PET-OMAD-S (machine-learned potential) predicts that SiSn in Cm has a conventional cell volume of 639.7 Å³, a number of formula units Z of 12 and a volume per atom of 26.65 Å³.